At the DFT-r2SCAN level, BaCo2C2 [P4/mbm, tetragonal] shows a total magnetic moment per atom of 0.00 Bohr magnetons per atom. According to DFT-HSE06, VZr4S6Se4 [P3m1, trigonal] has a total magnetic moment per atom of 0.07 Bohr magnetons per atom. According to r2SCAN+U, CsNpBr4 [Cmcm] has a total magnetic moment per atom of 0.00 Bohr magnetons per atom. According to r2SCANh, SrLaBi3Nb2O11Te [P2_1, monoclinic] has a total magnetic moment per atom of 0.00 Bohr magnetons per atom. According to r2SCAN+rVV10, EuGa2Se4 [Cccm, orthorhombic] has a total magnetic moment per atom of 0.00 Bohr magnetons per atom. At the r2SCAN+rVV10 level, HgAlSbTe [R3m, rhombohedral] shows a total magnetic moment per atom of 0.00 Bohr magnetons per atom. At the DFT-r2SCAN level, TiTa3C4 [Cmmm, orthorhombic] shows a total magnetic moment per atom of 0.00 Bohr magnetons per atom. At the DFT-r2SCAN level, Ti3VN4 [Pm-3m, cubic] shows a total magnetic moment per atom of 0.00 Bohr magnetons per atom. According to DFT-r2SCAN, La6N5 [C2/m] has a total magnetic moment per atom of 0.10 Bohr magnetons per atom. At the DFT-PBEsol level, NaSmSe2 [R-3m, rhombohedral] shows a total magnetic moment per atom of 1.25 Bohr magnetons per atom. According to r2SCAN+U, Sr3Mn2GaO9 [P-3m1] has a total magnetic moment per atom of 0.47 Bohr magnetons per atom. According to vdW-DF-cx, half-Heusler MnIrSn (remark: in its own antiferromagnetic order) has a total magnetic moment per atom of 0.00 Bohr magnetons per atom. According to DFT-r2SCAN, Sr3NiN2O [P4/mmm, tetragonal] (remark: not the ground state) has a total magnetic moment per atom of 0.29 Bohr magnetons per atom. At the DFT-r2SCAN level, La3Nb2Ge2 [Cmcm, orthorhombic] (remark: the magnetic order is undecided) shows a total magnetic moment per atom of 0.01 Bohr magnetons per atom. At the r2SCAN+U+rVV10 level, RbCuCoCl4 [P2_1/m, monoclinic] shows a total magnetic moment per atom of 0.00 Bohr magnetons per atom. According to DFT-r2SCAN, HfZr2VN4 [Cm, monoclinic] (+1.5% uniaxial strain along [100]) has a total magnetic moment per atom of 0.00 Bohr magnetons per atom. According to DFT-HSE06, Zn2SnSiN4 [Pc] has a total magnetic moment per atom of 0.00 Bohr magnetons per atom. At the DFT-PBEsol level, ErIrGe3 [I4mm, tetragonal] shows a total magnetic moment per atom of 0.49 Bohr magnetons per atom. At the DFT-HSE06 level, Fe2Sn [P-3m1, trigonal] shows a total magnetic moment per atom of 1.93 Bohr magnetons per atom. At the DFT-r2SCAN level, NaCl-type YbP shows a total magnetic moment per atom of 0.00 Bohr magnetons per atom. At the DFT-r2SCAN level, Gd3SbO7 [Cmcm, orthorhombic] shows a total magnetic moment per atom of 0.00 Bohr magnetons per atom. According to DFT-r2SCAN, LiBe4As3 [R3m, rhombohedral] has a total magnetic moment per atom of 0.00 Bohr magnetons per atom. According to r2SCAN+U, Rb3SrMn2F9 [P-3m1] has a total magnetic moment per atom of 0.00 Bohr magnetons per atom. At the r2SCAN+U level, CaBi2FeO6 [R3] shows a total magnetic moment per atom of 0.00 Bohr magnetons per atom.